Computed values

crystal; symmetry; functional; effective density of states in the valence band at room temperature [cm^-3]; splitting between the top valence band and the next same-spin band [eV]; energy offset to the valence-band maximum of the other spin channel [eV]
Rb3K3CrBr8; C2/m; r2SCAN+U+rVV10; 4.9e+20; 0.86; 1.69